Calculated properties

formula & space group & method & result \\
\hline
rock salt germanium carbide & - & PBEsol & unit cell volume (Z = 4) 81.93 Å³; volume per atom 10.24 Å³ \\
HgMg$_3$S$_4$ & R3m, rhombohedral & r2SCAN+SOC & unit cell volume (hexagonal axes, 24 atoms) 562.4 Å³; volume per atom 23.43 Å³ \\
PtS$_4$Te & P-1, triclinic & r2SCAN+rVV10 & unit cell volume (Z = 1) 130.8 Å³ \\
Na2Ag4S3 & C2/m & r2SCAN & unit cell volume (Z = 4) 725.6 Å³ \\
NiV & Pm-3m, cubic & HSE12 & unit cell volume (Z = 1) 25.94 Å³ \\
Fe$_3$Ni$_3$Pt$_2$ & P4mm, tetragonal & EAM (force field) & unit cell volume (8 atoms) 93.16 Å³ \\
InO$_3$Ta & Fd-3m, cubic & r2SCAN & unit cell volume 1185 Å³; number of atoms in the cell 80 \\
NaOH & R3m & BLYP & unit cell volume (hexagonal axes, 9 atoms) 99.23 Å³ \\
RuCu2 & P-3m1 & r2SCAN & unit cell volume 37.27 Å³; number of formula units Z 1; volume per atom 12.42 Å³ \\
AsBW & Cmcm, orthorhombic & r2SCAN & unit cell volume (12 atoms) 167.9 Å³; volume per atom 13.99 Å³ \\
CaLu$_2$O$_4$ & Fd-3m, cubic & r2SCAN & unit cell volume 837.8 Å³; number of atoms in the cell 56 \\
Rb$_3$ScF$_6$ (rubidium hexafluoroscandate) & Fm-3m, cubic & r2SCAN & unit cell volume 792.4 Å³; number of formula units Z 4; volume per atom 19.81 Å³ \\